Computed values

[r²SCAN] Zr3RhPt2Al3 (space group P-62m): imaginary part of the interband dielectric function at 0.5 eV = 30, imaginary part of the interband dielectric function at 0.75 eV = 37, imaginary part of the interband dielectric function at 1 eV = 22, imaginary part of the interband dielectric function at 1.25 eV = 20, imaginary part of the interband dielectric function at 1.5 eV = 23, imaginary part of the interband dielectric function at 2 eV = 27
[r²SCAN0] Cd5PbSSe5 (space group R3): V/N = 29.4 A^3/atom